Computed values

Q: What does r2SCAN+rVV10 give for monoclinic Ta₂CrMn₂Fe (space group C2/m, #12) (remark: doubtful; another spin order may be lower)?
A: The magnetic moment per formula unit is 4.74 μB.

Q: What does r2SCANh give for monoclinic Sm₂Mn₃Sb₄S₁₂ (space group C2/m, #12) (remark: in its own antiferromagnetic order; 4f moments left out)?
A: The magnetic moment per formula unit is 0.00 μB.

Q: What does r2SCAN give for cubic Li₂LaIn (space group Fm3̄m, #225)?
A: The total spin moment is 0.00 μB/formula unit.

Task: estimate the r2SCAN result for Mn4Pt10ZnGe (space group P2/m).
Answer: magnetic moment per formula unit 0.00 μB

Q: What does r2SCAN+U give for trigonal Sr₃Mn₂TaO₉ (space group P3̄m1, #164)?
A: The total spin moment is 0.00 μB/formula unit.

Task: estimate the r2SCAN+rVV10 result for monoclinic NaTl₃Th₂Te₆ (space group C2/m, #12).
Answer: net magnetic moment 0.00 μB/formula unit

Task: estimate the optB86b-vdW result for Hf3Te2 (space group I4/mmm).
Answer: magnetic moment per formula unit 0.00 μB

Q: What does r2SCAN give for tetragonal Mn₅ZnGa₄ (space group P4/mmm, #123) (remark: the magnetic order is undecided)?
A: The magnetic moment per formula unit is 3.44 μB.

Q: What does r2SCAN+U give for murdochite-type Mg₆MnO₈?
A: The net moment is 0.00 μB/formula unit.

Task: estimate the PBEsol result for rhombohedral NaCrTe₂ (space group R3̄m, #166) (remark: other calculations of this phase find no net moment).
Answer: net magnetic moment 3.01 μB/formula unit

Task: estimate the r2SCAN result for Fe4ZnGaC2 (space group P-6m2).
Answer: total spin moment per formula unit 0.00 μB

Q: What does r2SCAN give for orthorhombic YTcRu (space group Imma, #74)?
A: The magnetic moment is 0.00 μB per formula unit.

Task: estimate the r2SCAN+rVV10 result for monoclinic Cs₂At₅Cl (space group P2₁/m, #11).
Answer: net magnetic moment 0.00 μB/formula unit

Q: What does PBE give for U4Ru7Sb6 (space group Im-3m)?
A: The net magnetic moment is 0.00 μB/formula unit.

Q: What does r2SCAN give for cubic Na₂LiIrH₆ (space group Fm3̄m, #225)?
A: The total spin moment is 0.00 μB/formula unit.

Task: estimate the r2SCAN+rVV10 result for half-Heusler ErNiBi (remark: 4f moments left out).
Answer: total magnetic moment per formula unit 0.00 μB